Computed values

- MgNb2O6 (magnesium niobate) [P42/mnm, no. 136]: SevenNet-0 (machine-learned potential) unit-cell volume (18 atoms) 214.3 Å³, volume per atom 11.91 Å³
- Au3Ag2In [P-6m2, no. 187]: SevenNet-l3i5 (machine-learned potential) unit cell volume (6 atoms) 113.8 Å³
- Ni4Cu2Be3Si3 [P-3m1]: DFT-r2SCAN conventional cell volume 121.1 Å³, number of formula units Z 1
- Ti3Mo2GeC4 [P63/mmc, no. 194]: DFT-PBEsol volume of the unit cell (20 atoms) 221.2 Å³, volume per atom 11.06 Å³
- Y3SbSe2 [Immm, no. 71]: DFT-PBEsol unit cell volume 299.1 Å³, number of formula units Z 2, volume per atom 24.93 Å³
- Cu3NbTe2Se2 [Cmm2, no. 35]: DFT-r2SCAN volume of the unit cell (16 atoms) 393.1 Å³, volume per atom 24.57 Å³
- Ca4HoAl15 [R-3m]: DFT-r2SCAN cell volume (hexagonal axes, 60 atoms) 1166 Å³
- Lu5Ge3 [P63/mcm, no. 193]: revPBE+D3 unit-cell volume (Z = 2) 353.9 Å³
- HgTlAlSeTe3 [P1, no. 1]: DFT-r2SCAN unit cell volume 231.9 Å³, number of atoms in the cell 7, volume per atom 33.13 Å³
- Cu3Cr9Se16 [R3m]: DFT-r2SCAN unit cell volume (hexagonal axes, 84 atoms) 1702 Å³, volume per atom 20.26 Å³
- RhIr3 [Pm-3m, no. 221]: DFT-r2SCAN volume of the conventional unit cell (4 atoms) 56.28 Å³
- ZrTi3N2S2 [P3m1, no. 156]: HSE12s unit cell volume 100.3 Å³, number of formula units Z 1, volume per atom 12.54 Å³
- TaRu3 [Pm-3m, no. 221]: DFT-r2SCAN cell volume V (Z = 1) 58.28 Å³
- ZnSnSe2 [P-6m2, no. 187]: rev-vdW-DF2 volume of the unit cell (Z = 2) 247.2 Å³, volume per atom 30.90 Å³
- Ho9VRe3Pb [P63/mmc, no. 194]: DFT-PBE unit cell volume 697.2 Å³, number of atoms in the cell 28
- Hg3GeP2Se2 [P-4m2]: DFT-r2SCAN unit-cell volume 206.6 Å³, number of atoms in the cell 8, volume per atom 25.82 Å³
- InCuSe [Cmme, no. 67]: DFT (LDA) unit-cell volume (12 atoms) 339.5 Å³
- MoW3S8 [Imm2, no. 44]: PET-OMat-S+D3(BJ) (machine-learned potential) volume of the conventional unit cell 422.4 Å³, number of atoms in the cell 24, volume per atom 17.60 Å³
- Cd2OTe [I-42d, no. 122]: PET-OMat-S (machine-learned potential) cell volume (16 atoms) 396.6 Å³
- Cs2TeSOF4 [Cm, no. 8]: DFT-r2SCAN unit cell volume (Z = 2) 408.5 Å³
- Ti6CoNi2 [Amm2, no. 38]: DFT-r2SCAN unit cell volume 270.9 Å³, number of formula units Z 2, volume per atom 15.05 Å³
- Zn11SiSb10 [P1]: DFT-r2SCAN unit cell volume (22 atoms) 522.9 Å³
- Hf2SeSF4 [P4/mmm]: DFT-PBE volume of the conventional unit cell (Z = 2) 342.7 Å³
- HfSiO4 (hafnium silicate) [F-43m, no. 216]: DFT-PBEsol unit cell volume 554.7 Å³, number of atoms in the cell 24
- delafossite AgScO2: r2SCAN+rVV10 unit cell volume (hexagonal axes) 163.7 Å³, number of atoms in the cell 12, volume per atom 13.64 Å³
- Sc2Cu2Zn3 [C2/m, no. 12]: DFT-r2SCAN unit cell volume 220.1 Å³, number of formula units Z 2
- MoRuN2 [Pnnm, no. 58]: DFT-PBE conventional cell volume 79.30 Å³, number of atoms in the cell 8, volume per atom 9.913 Å³
- AgScSnS4 [Imma, no. 74]: DFT-r2SCAN unit-cell volume (28 atoms) 623.3 Å³, volume per atom 22.26 Å³
- Cd3Be2SeTe4 [I-4m2, no. 119]: DFT-PBEsol unit-cell volume 553.9 Å³, number of formula units Z 2, volume per atom 27.69 Å³
- RuCoAl2 [P4/mmm, no. 123]: DFT-PBEsol unit cell volume (4 atoms) 49.20 Å³
- TmTl9 [P4/mmm, no. 123]: DFT-r2SCAN unit-cell volume (10 atoms) 293.2 Å³, volume per atom 29.32 Å³
- N (nitrogen) [Immm, no. 71]: r2SCAN+D4 conventional cell volume (4 atoms) 79.07 Å³, volume per atom 19.77 Å³